Crystal, Space group, Functional, avg. m_h* at the HSE06 level [m₀]
CuGa2AsS2, I-4m2, "HSE06 with spin-orbit coupling where it matters, averaged at 300 K, over all directions", 0.65
chalcopyrite BeSnAs2, -, "HSE06 with spin-orbit coupling where it matters, averaged at 300 K, over all directions", 0.33